Calculated properties

With r2SCAN meta-GGA, we obtain for Hf6RhSe2 in P-62m a bulk modulus B of 140 GPa. Calculations on PrMgPt in P-62m with r2SCAN meta-GGA yield a bulk modulus B of 81 GPa. With r2SCAN meta-GGA, we obtain for Pd2S in P6_3/mmc a bulk modulus B of 145 GPa. With r2SCAN meta-GGA, we obtain for Pd4Pt4Al in I4/mmm a bulk modulus B of 220 GPa. With PET-MAD-S 1.6 (machine-learned potential), we obtain for TaAu4Ag in P4/mmm a bulk modulus B of 127 GPa. Calculations on ordered HgS0.25Te0.75 in P3m1 with DFT (PBEsol) yield a bulk modulus B of 44 GPa. With r2SCAN meta-GGA, we obtain for LiHo3Ge2O8F2 in C2/c a bulk modulus B of 110 GPa. Calculations on NiCN2 in P63/mmc with r2SCAN meta-GGA yield a bulk modulus B of 135 GPa.